DFT results

Within r2SCAN + spin-orbit coupling, holes in PbBi4Te7 in P-3m1 (remark: The undoped crystal's own electrons and holes change the coefficient by 10 μV/K or more up to 10¹⁹ per cm³ at 300 K, up to 10²⁰ at 600 K and up to 10²⁰ at 900 K, and the second set's often at heavier doping and lower temperature too. Those values hang on the gap, and on giving electrons and holes the same relaxation time. r2SCAN usually makes a gap too narrow. HSE06 gives these bands a gap of 0.07 eV) is found to have a thermopower at 900 K for a doping level of 1e+20 cm⁻³ of 129 μV K⁻¹.
RuCoO<sub>4</sub> in #65 was studied in DFT-r2SCAN, where its magnetization M equals 0.00 μB per atom.
ZnCuNiSr in #160 was studied in DFT-r2SCAN, where its compression modulus equals 63 GPa.
Within DFT-r2SCAN, Au<sub>4</sub>Mg<sub>4</sub>Ba<sub>3</sub> in #217 is found to have a Ba 5d contribution to N(E<sub>F</sub>) in states per eV per Ba atom of 1.11 and an Au 5d contribution to N(E<sub>F</sub>) in states per eV per Au atom of 0.041.
Within DFT-r2SCAN, TiTa<sub>2</sub>Si<sub>3</sub>C<sub>6</sub> in #156 (+3% biaxial strain in the (11-20) plane, other dimensions held) (remark: doubtful: the average over energy may be far from the value at the Fermi level itself, and can even change the other way) is found to have a density of states N(E) averaged over approximately E<sub>F</sub> ± 0.4 eV of 0.293 states/eV per atom.
SnCoCa in #129 was studied in DFT (LDA), where its formation enthalpy equals -0.40 eV/atom.
ThSr<sub>2</sub>Se<sub>4</sub> in #55 was studied in DFT-r2SCAN, where its average volume per atom equals 31.4 Å^3/atom.
Within DFT-r2SCAN, VHfSi in #129 is found to have a highest phonon frequency ω<sub>max</sub> of 396 cm-1, a ⟨ω<sub>ph</sub>⟩ of 245 cm-1, a Debye temperature from the first moment of the phonon density of states of 470 K, a widest phononic band gap of 24 cm-1, a vibrational zero-point energy of 45.6 meV/atom and a specific heat c<sub>v</sub> at 298 K of 0.255 J g⁻¹ K⁻¹.